Computed values

Crystal & Space group & Case & lab value & Theory & Remark & γ [mJ/(mol K²)] \\
\hline
Ti5TaSb2 & P-4m2 & -2% uniaxial strain along [001] & - & PBEsol+DMFT & - & 39.936 \\
Co1 Cr3 Nb1 Ta1 & P2/m, no. 10 & 1 + 1 superlattice & - & PBEsol+DMFT & - & 32.466 \\
Ge2 V1 & I4/mmm, no. 139 & - & - & PBEsol+DMFT & - & 3.654 \\
Ni2 Pd1 Pt1 & R3m, no. 160 & (11-20) surface plane, 5.3 Å film & - & PBEsol+DMFT & - & 42.16 \\
Al1 Cu3 Ti2 & Cmmm, no. 65 & - & - & PBEsol+DMFT & - & 22.644 \\
Ti2Mg3Al3 & Pmmm & - & - & PBEsol+DMFT & - & 12.512 \\
C1 N3 Ta1 V3 & P4mm, no. 99 & - & - & PBEsol+DMFT & - & 30.528 \\
Nb1 Ta2 Te4 & Pm, no. 6 & - & - & PBEsol+DMFT & - & 9.653 \\
VCo3Ga2 & P4/mmm & - & - & PBEsol+DMFT & - & 13.458 \\
Co2 Ir3 & R-3m, no. 166 & (10-11) surface plane, 4.6 Å film & - & PBEsol+DMFT & - & 75.05 \\
Cr1 N4 Ti4 & I4/m, no. 87 & +2.4% biaxial strain in the (001) plane & - & PBEsol+DMFT & - & 40.509 \\
Mo3PtS7Te & P3m1 & - & - & PBEsol+DMFT & - & 8.29 \\
C2 Nb3 & R3m, no. 160 & - & - & PBEsol+DMFT & - & 6.895 \\
ordered Hf0.5Zr0.5VS4 & C2/m, no. 12 & sheet, 1 layer & - & PBEsol+DMFT & - & 27.084 \\
Mn6 Si1 V5 & Cmmm, no. 65 & - & - & PBEsol+DMFT & - & 31.20 \\
Co1 Ni5 & P4/mmm, no. 123 & (101) surface plane, 4.8 Å film & - & PBEsol+DMFT & - & 180.66 \\
Co4RuNiAl2 & Cmmm & - & - & PBEsol+DMFT & - & 59.624 \\
Co2 Ir3 W1 & C2/m, no. 12 & -2.25% uniaxial strain along [001], other dimensions held & - & PBEsol+DMFT & - & 22.002 \\
Co1 Fe1 & P-3m1, no. 164 & - & - & PBEsol+DMFT & not the ground state & 29.50 \\
Pd2 Ti1 Zn3 & P4mm, no. 99 & (110) surface plane, 6.7 Å film & - & PBEsol+DMFT & - & 9.342 \\
YTiAg4 & Cmmm & - & - & PBEsol+DMFT & - & 24.888 \\
CsCl-type FeSi & - & +2% biaxial strain in the (001) plane & FeSi (cubic, P213): Sommerfeld coefficient = 5.1 mJ/(mol K²) (linear term below 0.1 K, from defect-induced carriers) & PBEsol+DMFT & - & 1.604 \\
Ni4 Pt5 & - & (001) film, about 8 Å thick ({210} on the underlying cubic axes), with Cu for the outermost Ni & - & PBEsol+DMFT & - & 46.692 \\
Sb2 Si1 V4 & I4/mcm, no. 140 & - & - & PBEsol+DMFT & - & 22.225 \\